Compound & Space group & System & Functional & Remark & Result \\
\hline
rhombohedral La$_2$NiMnO$_6$ & - & - & r2SCAN+U & - & V$_{zz}$ at the O nucleus 7.19 ×10²¹ V/m²; EFG asymmetry parameter η at the O site 0.13; abs(C$_Q$) for O 4.45 MHz; highest O NQR frequency 1.33 MHz \\
CdMn2O4 & I41/amd & at 600 K & r2SCAN+U & - & frequency at 50% cumulative lattice thermal conductivity for 100 nm grains 89 cm-1; frequency at 90% cumulative lattice thermal conductivity for 100 nm grains 403 cm-1 \\
MnRh2Al & Fm-3m & - & LAK & - & magnetic moment 1.13 μB per atom \\
Cs$_2$CaCl$_2$I$_2$(100) slab & No. 139 & 10.8 Å thick film & GAM & - & calculated smallest valence-to-conduction band gap at the same k-point 3.576 eV \\
MoSSe & No. 51 & two-dimensional structure, layer count 2 & HSE06+D3 & - & cleavage energy 0.36 J/m2 \\
TiIrTe4 & P2/m & - & r2SCAN+rVV10 & - & average interband dielectric loss factor ε″ over the 800–2500 nm band 13 \\
Si$_2$ON$_2$ & No. 36 & C replacing O & r2SCAN with HSE06 band edges & - & transition level ε(−/2−) measured from the VBM 4.96 eV; transition level ε(−/2−) measured down from the CBM 1.64 eV \\
P63/mmc Ti2AlN(0001) on P-3m1 CaCd2P2(0001) & - & - & r2SCAN+rVV10 & - & closest atomic contact across the interface 2.54 Å; interface dipole Δ 1.60 eV \\
Ta$_3$SiC & No. 63 & - & DFT-HSE06 & without LO-TO splitting & highest phonon wavenumber at q = 0 (without LO–TO splitting) 763 cm-1 \\
VWSi2C4 & P3m1 & - & PBEsol+DMFT & - & max. long-lived d moment (PM state) 0.076 μB; maximum instantaneous local moment of a d shell 1.675 μB; QP mass enhancement 1.051 \\
Cu$_2$PdGe & No. 69 & - & DFT-r2SCAN & - & E$_{form}$ -0.12 eV/atom \\
MnFe$_2$Ni & No. 139 & - & DFT-r2SCAN & - & small-sphere absorption in water over the 400–700 nm range 9.1 μm²/μm³; small-sphere absorption in water over the 700–1350 nm range 3.6 μm²/μm³ \\